Crystal, Space group, Method, Remark, Magnetic moment [μB/formula unit]
Sm4Ru7Ge6, Im-3m, r2SCAN meta-GGA, 4f moments left out, 0.00
HgTiO3, "R-3c, #167", r2SCAN meta-GGA, -, 0.00
Ba7Sr8LaO16, R-3m, r²SCAN0, -, 0.00
BeSn2OF4, "C2/m, #12", r²SCAN+rVV10, -, 0.00
Sc4HfNbCo6, I4/mmm, r²SCAN+rVV10, another spin order may be lower, 3.50
SrCdI3, "R-3, #148", HSE06+D3, -, 0.00
TiBiFe2O6, R3, DFT (PBE), -, 0.07
Fe4CoPt5, "P4/mmm, #123", BLYP, another spin order may be lower, 14.86